Simulation summary

* Ca-Cu-Zn compound CaCu<sub>2</sub>Zn<sub>2</sub> (space group I4/mmm, No. 139): OFR2 volume of the unit cell (Z = 2) 168.5 Å³
* sodium actinium sulfide NaAcS<sub>2</sub> (space group P2/m, No. 10): PBEsol volume of the unit cell (12 atoms) 320.0 Å³, volume per atom 26.67 Å³